{"formula": "cesium lithium mercury telluride (CsLiHgTe2)", "sg": "Cmme, no. 67", "xc": "PBEsol+D3(BJ)", "remark": "doubtful: it includes the strain energy of another functional's geometry", "formation enthalpy [eV atom⁻¹]": -0.67}
{"formula": "barium hafnium selenide (Ba3Hf2Se7)", "sg": "Cmmm, no. 65", "xc": "r2SCAN+rVV10", "formation enthalpy [eV atom⁻¹]": -1.91}
{"formula": "Ru2RhAl3", "sg": "P4/mmm", "xc": "PET-OMat-S (machine-learned potential)", "formation enthalpy [eV atom⁻¹]": -0.80}
{"formula": "Ba-Mg-Zn compound Ba3MgZn7", "sg": "Cmcm, no. 63", "xc": "r2SCAN meta-GGA", "formation enthalpy [eV atom⁻¹]": -0.19}
{"formula": "sodium cadmium molybdenum oxide (Na4Cd3MoO8)", "sg": "R-3m, no. 166", "xc": "r2SCAN meta-GGA", "formation enthalpy [eV atom⁻¹]": -1.68}
{"formula": "LiDyRhSb", "sg": "F-43m", "xc": "r2SCAN meta-GGA", "formation enthalpy [eV atom⁻¹]": -0.94}
{"formula": "lithium copper phosphide (LiCu2P2)", "sg": "I4/mmm, no. 139", "xc": "r2SCAN meta-GGA", "formation enthalpy [eV atom⁻¹]": -0.39}
{"formula": "sodium barium vanadium selenide (Na2BaVSe4)", "sg": "I-42m, no. 121", "xc": "r2SCAN+rVV10", "formation enthalpy [eV atom⁻¹]": -1.36}
{"formula": "barium cerium bromide (Ba2CeBr8)", "sg": "C2/m, no. 12", "xc": "r2SCAN+rVV10", "formation enthalpy [eV atom⁻¹]": -2.08}
{"formula": "NaCo2(SO3)2(OH)·H2O", "sg": "P-1, no. 2", "xc": "r2SCAN+U+rVV10", "formation enthalpy [eV atom⁻¹]": -1.38}
{"formula": "SrLaFeSnO6", "sg": "Pc, no. 7", "xc": "MS0", "remark": "not the ground state; doubtful: it includes the strain energy of another functional's geometry", "formation enthalpy [eV atom⁻¹]": -2.53}
{"formula": "SrAu4S3", "sg": "R-3c", "xc": "r2SCAN meta-GGA", "formation enthalpy [eV atom⁻¹]": -0.66}